MnFe(BO3)2 (P-1) | r²SCAN+U | N$_V$ (300 K): 2.2e+19 per cm³ | E(VB) − E(VB−1) in the spin channel of the valence-band maximum: 0.75 eV | energy separation between the spin-up and spin-down valence-band maxima: 0.56 eV